Calculated properties

Compound, Symmetry, Method, Result
LiMnAs₂O₇, P1, HSE06, maximum absolute site-projected moment within Mn spheres 3.32 μ_B
PbLa₂Br₂, R3̄m, r2SCAN+rVV10, minimum lanthanum–bromine bond distance d_min 3.12 angstrom; minimum lead–lanthanum bond distance d_min 3.22 angstrom
AgOsF₆, R3̄, r2SCAN, principal EFG component Vzz at the Ag site -1.21 ×10²¹ V/m²; Ag quadrupolar asymmetry parameter ηQ 0.08; principal EFG component Vzz at the F site 14.1 ×10²¹ V/m²; F quadrupolar asymmetry parameter ηQ 0.14
MnTa2S6, P-1, r2SCAN+rVV10, maximum sphere-projected spin moment 4.14 μ_B